Simulation summary

compound; symmetry; case; functional; remark; 300 K Seebeck coefficient when doped to 1e+18 carriers per cubic centimeter [uV/K]; 300 K Seebeck coefficient when doped to 1e+19 carriers per cubic centimeter [uV/K]; 300 K Seebeck coefficient when doped to 1e+20 carriers per cubic centimeter [uV/K]; 300 K Seebeck coefficient when doped to 1e+21 carriers per cubic centimeter [uV/K]
Cd5ZnO6; C2/m; holes; r2SCAN+SOC; The undoped crystal's own electrons and holes change the coefficient by 10 μV/K or more up to 10¹⁹ per cm³ at 300 K, up to 10²⁰ at 600 K and up to 10²⁰ at 900 K, and the second set's often at heavier doping and lower temperature too. Those values, of which some even have their sign reversed, hang on the gap, and on giving electrons and holes the same relaxation time. r2SCAN usually makes a gap too narrow. HSE06 gives these bands a gap of 1.02 eV; 116; 529; 354; 172